DFT results

Within SevenNet-0 (machine-learned potential), Mo8 Nb1 Ta1 (space group P4/n) (superlattice with a 2 + 2 repeat) is found to have a shear modulus (Hill average) of 33.91 GPa, a Young's modulus (Hill average) of 97.02 GPa, a Poisson's ratio (Hill average) of 0.430, a longitudinal speed of sound in a polycrystal of 5.128 km/s, a transverse speed of sound in a polycrystal of 1.792 km/s and an elastic Debye temperature of 238.8 K.
Within MACE-MPA-0 (machine-learned potential), C4 Mo1 Si3 (space group P3m1) is found to have a shear modulus (Hill average) of 116.6 GPa, a Young's modulus (Hill average) of 290.4 GPa, an elastic constant C11 of 360.6 GPa, an elastic constant C12 of 99.86 GPa, an elastic constant C13 of 100.1 GPa and an elastic constant C33 of 388.4 GPa.
Within PET-MAD-S 1.6+D3(BJ) (machine-learned potential), As2 Ga5 P3 (space group Imm2) is found to have a shear modulus (Hill average) of 46.25 GPa, a Young's modulus (Hill average) of 114.8 GPa, a Poisson's ratio (Hill average) of 0.241, a Vickers hardness (empirical estimate) of 6.983 GPa, a longitudinal speed of sound in a polycrystal of 5.372 km/s and a transverse speed of sound in a polycrystal of 3.136 km/s.
Within GGA-PBEsol, MgSbSeSI (space group C2/m) is found to have a shear modulus (Hill average) of 23.94 GPa, a Young's modulus (Hill average) of 59.52 GPa, a highest zone-centre vibration of the computed cell of 306.8 cm⁻¹, an energy of mixing from MgSbSe2I and MgSbS2I in the C2/m structure of -2.173 meV/atom, a Poisson's ratio (Hill average) of 0.243 and a longitudinal speed of sound in a polycrystal of 3.750 km/s.
CoRu7 (space group Fm-3m) was studied in PET-OMat-S (machine-learned potential), where its shear modulus (Hill average) equals 165.2 GPa, its Young's modulus (Hill average) equals 414.5 GPa, its elastic constant C11 equals 422.9 GPa, its elastic constant C12 equals 210.2 GPa, its elastic constant C44 equals 222.0 GPa and its Poisson's ratio (Hill average) equals 0.254.
Cs2AgAuS2 (space group P-6m2) was studied in LDA+SOC, where its shear modulus (Hill average) equals 15.18 GPa, its Young's modulus (Hill average) equals 41.07 GPa, its elastic constant C11 equals 84.82 GPa, its elastic constant C12 equals 66.63 GPa, its elastic constant C13 equals 20.89 GPa and its elastic constant C33 equals 58.59 GPa.
Within SevenNet-0 (machine-learned potential), O1 Ti2 Zn1 (space group Cmcm) is found to have a shear modulus (Hill average) of 54.93 GPa, a Young's modulus (Hill average) of 143.1 GPa, a highest zone-centre vibration of the computed cell of 432.4 cm⁻¹, a Poisson's ratio (Hill average) of 0.303, a longitudinal speed of sound in a polycrystal of 5.775 km/s and a transverse speed of sound in a polycrystal of 3.071 km/s.
Within GGA-PBEsol, F6 Ge1 Mn1 (space group P-1) is found to have a shear modulus (Hill average) of 23.33 GPa, a Young's modulus (Hill average) of 49.52 GPa, a highest zone-centre vibration of the computed cell of 588.7 cm⁻¹, a largest spin moment on one atom of 4.344 μB, a Poisson's ratio (Hill average) of 0.061 and a longitudinal speed of sound in a polycrystal of 3.635 km/s.
Within EAM (force field), Co7 Cu1 (space group Imm2) is found to have a shear modulus (Hill average) of 65.64 GPa, a Young's modulus (Hill average) of 175.6 GPa, a Poisson's ratio (Hill average) of 0.338, a longitudinal speed of sound in a polycrystal of 5.512 km/s, a transverse speed of sound in a polycrystal of 2.728 km/s and an elastic Debye temperature of 407.4 K.
Within PET-MAD-S 1.6 (machine-learned potential), Be4 S1 Se4 Zn1 (space group I-4m2) is found to have a shear modulus (Hill average) of 51.28 GPa, a Young's modulus (Hill average) of 125.8 GPa, an elastic constant C11 of 152.2 GPa, an elastic constant C12 of 22.72 GPa, an elastic constant C13 of 53.35 GPa and an elastic constant C33 of 125.6 GPa.
B3 BeSe was studied in GGA-PBEsol, where its shear modulus (Hill average) equals 53.67 GPa, its Young's modulus (Hill average) equals 131.4 GPa, its elastic constant C11 equals 130.9 GPa, its elastic constant C12 equals 53.78 GPa and its elastic constant C44 equals 66.97 GPa.
Within GGA-PBEsol, Hg5S2Se3 (space group Imm2) is found to have a shear modulus (Hill average) of 14.76 GPa, a Young's modulus (Hill average) of 40.60 GPa, a Poisson's ratio (Hill average) of 0.376, a longitudinal speed of sound in a polycrystal of 3.062 km/s, a transverse speed of sound in a polycrystal of 1.366 km/s and an elastic Debye temperature of 152.2 K.
Within PET-OMAD-S (machine-learned potential), F3 In1 (space group R-3c) is found to have a shear modulus (Hill average) of 20.23 GPa, a Young's modulus (Hill average) of 44.31 GPa, an elastic constant C11 of 40.16 GPa, an elastic constant C12 of -9.75 GPa, an elastic constant C13 of 18.83 GPa and an elastic constant C33 of 58.67 GPa.
Within PET-MAD-S 1.6 (machine-learned potential), LiHg2TlSe4 (space group I-42m) is found to have a shear modulus (Hill average) of 12.60 GPa, a Young's modulus (Hill average) of 33.93 GPa, an elastic constant C11 of 44.30 GPa, an elastic constant C12 of 31.96 GPa, an elastic constant C13 of 32.86 GPa and an elastic constant C33 of 48.99 GPa.
Within PET-OMat-S (machine-learned potential), Ag1 Au1 Ni2 Sn4 (space group P2/m) is found to have a shear modulus (Hill average) of 32.41 GPa, a Young's modulus (Hill average) of 85.78 GPa, a Poisson's ratio (Hill average) of 0.324, a longitudinal speed of sound in a polycrystal of 3.677 km/s, a transverse speed of sound in a polycrystal of 1.878 km/s and an elastic Debye temperature of 229.8 K.
Within rVV10, C2 N2 Te3 (space group Pnma) is found to have a shear modulus (Hill average) of 6.90 GPa, a Young's modulus (Hill average) of 17.77 GPa and a Poisson's ratio (Hill average) of 0.289.
Within MACE-MPA-0 (machine-learned potential), C1 Ca2 Ga1 Ni6 (space group R-3m) is found to have a shear modulus (Hill average) of 45.37 GPa, a Young's modulus (Hill average) of 119.2 GPa, an elastic constant C11 of 166.0 GPa, an elastic constant C12 of 73.38 GPa, an elastic constant C13 of 82.27 GPa and an elastic constant C33 of 151.0 GPa.
Co4 Cu1 (space group I4/m) was studied in PET-OMat-S (machine-learned potential), where its shear modulus (Hill average) equals 78.16 GPa, its Young's modulus (Hill average) equals 204.7 GPa, its elastic constant C11 equals 268.7 GPa, its elastic constant C12 equals 125.5 GPa, its elastic constant C13 equals 145.5 GPa and its elastic constant C33 equals 239.6 GPa.
As2 Ga2 In3 Sb3 (space group R3m) was studied in GGA-PBEsol, where its shear modulus (Hill average) equals 25.16 GPa, its Young's modulus (Hill average) equals 64.72 GPa, its elastic constant C11 equals 87.29 GPa, its elastic constant C12 equals 34.46 GPa, its elastic constant C13 equals 28.70 GPa and its elastic constant C33 equals 96.08 GPa.
Within PET-OMat-S (machine-learned potential), As3 Ga6 In1 Sb4 (space group R3m) is found to have a shear modulus (Hill average) of 26.47 GPa, a Young's modulus (Hill average) of 66.87 GPa, an elastic constant C11 of 83.18 GPa, an elastic constant C12 of 28.88 GPa, an elastic constant C13 of 25.73 GPa and an elastic constant C33 of 97.26 GPa.
Within MACE-MPA-0 (machine-learned potential), Ag2 Cu3 Rh1 (space group P3m1) is found to have a shear modulus (Hill average) of 42.31 GPa, a Young's modulus (Hill average) of 113.5 GPa, an elastic constant C11 of 195.9 GPa, an elastic constant C12 of 110.0 GPa, an elastic constant C13 of 69.33 GPa and an elastic constant C33 of 188.0 GPa.
Pt4 Zn1 (space group I4/m) was studied in MACE-MPA-0 (machine-learned potential), where its shear modulus (Hill average) equals 56.09 GPa, its Young's modulus (Hill average) equals 154.6 GPa, its elastic constant C11 equals 275.3 GPa, its elastic constant C12 equals 183.2 GPa, its elastic constant C13 equals 182.7 GPa and its elastic constant C33 equals 254.4 GPa.
Within PET-MAD-S 1.6 (machine-learned potential), Hg1 Pb1 Se4 Sn2 (space group Cmmm) is found to have a shear modulus (Hill average) of 19.85 GPa, a Young's modulus (Hill average) of 52.89 GPa, a Poisson's ratio (Hill average) of 0.333, a longitudinal speed of sound in a polycrystal of 3.264 km/s, a transverse speed of sound in a polycrystal of 1.635 km/s and an elastic Debye temperature of 182.3 K.
Within PET-OMAD-S (machine-learned potential), Cu1 W4 (space group I4/m) is found to have a shear modulus (Hill average) of 75.75 GPa, a Young's modulus (Hill average) of 207.2 GPa, an elastic constant C11 of 351.1 GPa, an elastic constant C12 of 186.6 GPa, an elastic constant C13 of 228.5 GPa and an elastic constant C33 of 362.7 GPa.
Within MACE-MPA-0 (machine-learned potential), Cd2 Mg2 Na1 P3 (space group R-3m) is found to have a shear modulus (Hill average) of 20.46 GPa, a Young's modulus (Hill average) of 53.47 GPa, an elastic constant C11 of 95.12 GPa, an elastic constant C12 of 50.57 GPa, an elastic constant C13 of 20.44 GPa and an elastic constant C33 of 62.44 GPa.
Ag1 Al1 Cu2 Ni1 (space group Pm) was studied in EAM (force field), where its shear modulus (Hill average) equals 30.69 GPa, its Young's modulus (Hill average) equals 84.47 GPa, its highest zone-centre vibration of the computed cell equals 336.3 cm⁻¹, its energy of mixing from NiCu3Al and NiAg3Al in the R3m structure equals 28.64 meV/atom, its Poisson's ratio (Hill average) equals 0.376 and its longitudinal speed of sound in a polycrystal equals 4.506 km/s.
Within MACE-MPA-0 (machine-learned potential), As1 Sc2 Se1 (space group R-3m) is found to have a shear modulus (Hill average) of 51.02 GPa, a Young's modulus (Hill average) of 123.7 GPa, an elastic constant C11 of 137.5 GPa, an elastic constant C12 of 34.94 GPa, an elastic constant C13 of 45.06 GPa and an elastic constant C33 of 119.0 GPa.
S1 Se1 Te1 Zn3 (space group Cm) was studied in SevenNet-0 (machine-learned potential), where its shear modulus (Hill average) equals 18.18 GPa, its Young's modulus (Hill average) equals 49.18 GPa, its Poisson's ratio (Hill average) equals 0.353, its longitudinal speed of sound in a polycrystal equals 4.019 km/s, its transverse speed of sound in a polycrystal equals 1.916 km/s and its elastic Debye temperature equals 221.5 K.
NaAg2BiCl6 (space group R3) was studied in PET-OMat-S (machine-learned potential), where its shear modulus (Hill average) equals 5.41 GPa, its Young's modulus (Hill average) equals 15.13 GPa, its elastic constant C11 equals 34.35 GPa, its elastic constant C12 equals 23.14 GPa, its elastic constant C13 equals 20.22 GPa and its elastic constant C33 equals 31.28 GPa.
Cu1 Li5 O2 Te1 (space group P4/mmm) was studied in GGA-PBEsol, where its shear modulus (Hill average) equals 21.80 GPa, its Young's modulus (Hill average) equals 56.84 GPa, its elastic constant C11 equals 85.05 GPa, its elastic constant C12 equals 18.78 GPa and its elastic constant C13 equals 37.56 GPa.
Within SevenNet-0 (machine-learned potential), Mg2 O8 P2 Sr1 (space group R-3) is found to have a shear modulus (Hill average) of 44.01 GPa, a Young's modulus (Hill average) of 108.1 GPa, an elastic constant C11 of 182.7 GPa, an elastic constant C12 of 65.03 GPa, an elastic constant C13 of 32.17 GPa and an elastic constant C33 of 64.40 GPa.
C4 Mo1 Nb2 Ta1 (space group P-1) (P-1 ordering) was studied in PET-MAD-S 1.6 (machine-learned potential), where its shear modulus (Hill average) equals 141.9 GPa, its Young's modulus (Hill average) equals 360.6 GPa, its highest zone-centre vibration of the computed cell equals 662.7 cm⁻¹, its Poisson's ratio (Hill average) equals 0.270, its longitudinal speed of sound in a polycrystal equals 6.858 km/s and its transverse speed of sound in a polycrystal equals 3.849 km/s.